Simulation summary

Q: What does r²SCAN+rVV10 give for SrCuInTe3 in P2_1/m?
A: The 1D u_rms(Sr) at 0 K is 0.047 Å, the 1D u_rms(Cu) at 0 K is 0.053 Å, the 1D u_rms(In) at 0 K is 0.044 Å and the 1D u_rms(Te) at 0 K is 0.041 Å.

Task: estimate the r2SCAN result for CsB3O5 in P2_12_12_1.
Answer: 1D u_rms(Cs) at 0 K 0.050 Å, 1D u_rms(B) at 0 K 0.055 Å and 1D u_rms(O) at 0 K 0.061 Å

Q: What does r²SCAN+U give for Ba3Fe2O6 in I4/mmm?
A: The 1D u_rms(Ba) at 0 K is 0.035 Å, the 1D u_rms(Fe) at 0 K is 0.039 Å and the 1D u_rms(O) at 0 K is 0.060 Å.

Task: estimate the r²SCAN+U result for SrMnO3 in Pm-3m.
Answer: 1D u_rms(Sr) at 0 K 0.037 Å, 1D u_rms(Mn) at 0 K 0.034 Å and 1D u_rms(O) at 0 K 0.059 Å

Q: What does r²SCAN+rVV10 give for MoTeS in R3m?
A: The 1D u_rms(Mo) at 0 K is 0.033 Å, the 1D u_rms(Te) at 0 K is 0.034 Å and the 1D u_rms(S) at 0 K is 0.046 Å.

Q: What does r2SCAN give for chalcopyrite-type ZnSiP2?
A: The 1D u_rms(Zn) at 0 K is 0.045 Å, the 1D u_rms(Si) at 0 K is 0.047 Å and the 1D u_rms(P) at 0 K is 0.047 Å.

Q: What does r2SCAN give for D0a MoNi3?
A: The 1D u_rms(Mo) at 0 K is 0.032 Å and the 1D u_rms(Ni) at 0 K is 0.039 Å.

Q: What does r²SCAN+U give for Ti4V2O9 in Cc?
A: The 1D u_rms(Ti) at 0 K is 0.039 Å, the 1D u_rms(V) at 0 K is 0.039 Å and the 1D u_rms(O) at 0 K is 0.053 Å.

Task: estimate the r²SCAN+rVV10 result for Zn(H2PO4)2·2H2O in P2_1/c.
Answer: 1D u_rms(Zn) at 0 K 0.046 Å, 1D u_rms(H) at 0 K 0.130 Å, 1D u_rms(P) at 0 K 0.045 Å and 1D u_rms(O) at 0 K 0.066 Å

Q: What does r2SCAN give for tetragonal zircon BiVO4 in I4_1/amd?
A: The 1D u_rms(Bi) at 0 K is 0.035 Å, the 1D u_rms(V) at 0 K is 0.039 Å and the 1D u_rms(O) at 0 K is 0.066 Å.

Q: What does r2SCAN give for TaRuP in Pnma?
A: The 1D u_rms(Ta) at 0 K is 0.029 Å, the 1D u_rms(Ru) at 0 K is 0.031 Å and the 1D u_rms(P) at 0 K is 0.041 Å.

Q: What does r²SCAN+U give for MgMn2V2O8 in Amm2?
A: The 1D u_rms(Mg) at 0 K is 0.058 Å, the 1D u_rms(Mn) at 0 K is 0.045 Å, the 1D u_rms(V) at 0 K is 0.040 Å and the 1D u_rms(O) at 0 K is 0.061 Å.

Q: What does r2SCAN give for Ra2MgMoO6 in Fm-3m?
A: The 1D u_rms(Ra) at 0 K is 0.030 Å, the 1D u_rms(Mg) at 0 K is 0.054 Å, the 1D u_rms(Mo) at 0 K is 0.030 Å and the 1D u_rms(O) at 0 K is 0.056 Å.

Q: What does r2SCAN give for NiAs-type AlAs in P63/mmc?
A: The 1D u_rms(Al) at 0 K is 0.057 Å and the 1D u_rms(As) at 0 K is 0.041 Å.

Task: estimate the r2SCAN result for Cu2RhF6 in Pnnm.
Answer: 1D u_rms(Cu) at 0 K 0.047 Å, 1D u_rms(Rh) at 0 K 0.036 Å and 1D u_rms(F) at 0 K 0.065 Å

Task: estimate the r2SCAN result for La2RhIn8 in P4/mmm.
Answer: 1D u_rms(La) at 0 K 0.034 Å, 1D u_rms(Rh) at 0 K 0.038 Å and 1D u_rms(In) at 0 K 0.043 Å

Q: What does r2SCAN give for orthorhombic AgGaS2?
A: The 1D u_rms(Ag) at 0 K is 0.054 Å, the 1D u_rms(Ga) at 0 K is 0.044 Å and the 1D u_rms(S) at 0 K is 0.052 Å.

Task: estimate the r²SCAN+rVV10 result for Ge2Te3 in P-31m.
Answer: 1D u_rms(Ge) at 0 K 0.048 Å and 1D u_rms(Te) at 0 K 0.043 Å

Q: What does r2SCAN give for beta-LaB5O9?
A: The 1D u_rms(La) at 0 K is 0.033 Å, the 1D u_rms(B) at 0 K is 0.051 Å and the 1D u_rms(O) at 0 K is 0.054 Å.

Task: estimate the r2SCAN result for La6FeGe2S14 in P3.
Answer: 1D u_rms(La) at 0 K 0.037 Å, 1D u_rms(Fe) at 0 K 0.052 Å, 1D u_rms(Ge) at 0 K 0.041 Å and 1D u_rms(S) at 0 K 0.053 Å

Task: estimate the r²SCAN+U result for Bi12FeO20 in I222.
Answer: 1D u_rms(Bi) at 0 K 0.034 Å, 1D u_rms(Fe) at 0 K 0.042 Å and 1D u_rms(O) at 0 K 0.064 Å

Task: estimate the r²SCAN+rVV10 result for Cu2InAlTe4 in I-4.
Answer: 1D u_rms(Cu) at 0 K 0.052 Å, 1D u_rms(In) at 0 K 0.042 Å, 1D u_rms(Al) at 0 K 0.054 Å and 1D u_rms(Te) at 0 K 0.039 Å

Q: What does r2SCAN give for MgInF5 in C2/c?
A: The 1D u_rms(Mg) at 0 K is 0.049 Å, the 1D u_rms(In) at 0 K is 0.034 Å and the 1D u_rms(F) at 0 K is 0.067 Å.

Task: estimate the r2SCAN result for Tm6UO12 in R-3.
Answer: 1D u_rms(Tm) at 0 K 0.030 Å, 1D u_rms(U) at 0 K 0.024 Å and 1D u_rms(O) at 0 K 0.055 Å

Task: estimate the r2SCAN result for TmWO4Cl in P-1.
Answer: 1D u_rms(Tm) at 0 K 0.032 Å, 1D u_rms(W) at 0 K 0.030 Å, 1D u_rms(O) at 0 K 0.063 Å and 1D u_rms(Cl) at 0 K 0.059 Å

Task: estimate the r2SCAN result for aragonite-type EuCO3.
Answer: 1D u_rms(Eu) at 0 K 0.036 Å, 1D u_rms(C) at 0 K 0.052 Å and 1D u_rms(O) at 0 K 0.064 Å

Task: estimate the r2SCAN result for Sr2EuRuO6 in P21/c.
Answer: 1D u_rms(Sr) at 0 K 0.042 Å, 1D u_rms(Eu) at 0 K 0.030 Å, 1D u_rms(Ru) at 0 K 0.030 Å and 1D u_rms(O) at 0 K 0.060 Å

Task: estimate the r²SCAN+rVV10 result for ZnBeTe2 in Pmn2_1.
Answer: 1D u_rms(Zn) at 0 K 0.048 Å, 1D u_rms(Be) at 0 K 0.072 Å and 1D u_rms(Te) at 0 K 0.038 Å

Task: estimate the r2SCAN result for Zr2Fe3Ge in P6_3/mmc.
Answer: 1D u_rms(Zr) at 0 K 0.035 Å, 1D u_rms(Fe) at 0 K 0.039 Å and 1D u_rms(Ge) at 0 K 0.037 Å

Task: estimate the r²SCAN+U result for CaLaNiFeO6 in Pc.
Answer: 1D u_rms(Ca) at 0 K 0.049 Å, 1D u_rms(La) at 0 K 0.033 Å, 1D u_rms(Ni) at 0 K 0.036 Å, 1D u_rms(Fe) at 0 K 0.034 Å and 1D u_rms(O) at 0 K 0.058 Å

Task: estimate the r2SCAN result for PtBe5 in F-43m.
Answer: 1D u_rms(Pt) at 0 K 0.026 Å and 1D u_rms(Be) at 0 K 0.063 Å

Q: What does r²SCAN+rVV10 give for NaTbSe2 in R-3m?
A: The 1D u_rms(Na) at 0 K is 0.072 Å, the 1D u_rms(Tb) at 0 K is 0.036 Å and the 1D u_rms(Se) at 0 K is 0.042 Å.